First-principles data

Y2ZnO4 [C2/m], Y on Zn's site
functional: r²SCAN with HSE06 band edges
ε(+/-) − E_v: 3.40 eV
E_c − ε(+/-): 1.23 eV
ε(-/2-) − E_v: 3.44 eV
E_c − ε(-/2-): 1.19 eV
ε(2-/3-) − E_v: 3.56 eV
E_c − ε(2-/3-): 1.07 eV

ordered InSb0.5As0.5 [P-4m2], for T = 600 K
functional: r²SCAN+rVV10
size of cubic forces relative to harmonic forces in per cent for classical thermal motion: 27
four-phonon share of heat-carrying phonon scattering in per cent: 31
100 × κ_C/(κ_P + κ_C): 1